With r2SCAN+rVV10, we obtain for Sr4RhCuZn2 (space group No. 187) an elastic modulus c11 of 56.6 GPa, an elastic modulus c12 of 30.0 GPa, an elastic modulus c13 of 11.7 GPa, an elastic modulus c33 of 33.8 GPa and an elastic modulus c44 of 5.3 GPa. Calculations on PbCr5S8 (space group No. 12) with r²SCAN yield a bulk resistivity times mean free path along the axis where the product is largest of 495 ×10⁻¹⁶ Ω m². With PET-MAD-S 1.6+D3(BJ) (machine-learned potential), we obtain for ZrCl2Br2 (space group No. 13) a mean atomic volume of 30.1 Å³ per atom. Calculations on the InAs/Al0.25Ga0.75As0.375Sb0.625 heterojunction on a (001) AlAs0.25Sb0.75 substrate with HSE06 + spin-orbit coupling yield a conduction band offset (second layer relative to the first layer) of 0.766 eV, a valence band offset (first layer relative to the second layer) of -0.321 eV, a theoretical energy gap of the first layer of 0.307 eV and a theoretical energy gap of the second layer of 0.752 eV. Calculations on TiNbAl6 (space group No. 65) with MACE-MPA-0 (machine-learned potential) yield a lowest zone-centre optic mode frequency (negative when imaginary) of 149.5 cm^-1. With r2SCAN shifted to the HSE06 gap, we obtain for YVCo2Sb2 (space group No. 31) a refractive index in the long-wavelength limit of 4.33, a high-frequency dielectric constant ε∞ of 18.8, a 589 nm refractive index of 5.90, a zero-frequency electronic birefringence Δn(0) of 0.180, a Δn at 589 nm of 0.681 and a direct-transition absorption onset at α = 1 × 10⁴ cm⁻¹ of 1.43 eV. With r²SCAN, we obtain for HfMn4Al (space group No. 216) a reflectance (λ = 450 nm) of 53 %, a reflectance (λ = 550 nm) of 61 %, a reflectance (λ = 633 nm) of 65 % and a reflectance (λ = 650 nm) of 65 %. Calculations on RbLiHfS3 (space group No. 63) (evaluated at temperature T = 300 K) with r²SCAN yield a force from third-order IFCs as % of that from second-order IFCs at classical thermal displacements of 21, a percent of heat-carrying phonon scattering due to four-phonon processes of 11 and a percent of lattice heat conduction due to interband phonon tunneling of 6. Calculations on RbNa2Au3BiAs (space group R3m) with SevenNet-0 (machine-learned potential) (remark: doubtful: it relaxed to a cell whose proportions differ from the given one's by over 8%; without LO-TO splitting) yield a highest Γ-point phonon frequency of 217 cm^-1. Calculations on Ti(10-10) with an In(001) overlayer, coincidence cell 4 with r2SCAN+rVV10 yield a work of separation (WoS) of 2.80 J/m², a minimum interfacial distance of 2.73 Å and a contact potential difference Φ(film) − Φ(substrate) of 0.195 eV. With r²SCAN, we obtain for Ga3Al3P2Sb4 (space group No. 156) (uniaxially strained by +1.5% along [11-20], zero transverse strain) a lowest zone-centre optic mode frequency (negative when imaginary) of 33.13 cm^-1. With r²SCAN, we obtain for C14H18N2O5 (space group No. 2) a r2SCAN band gap before spin-orbit correction of 3.07 eV.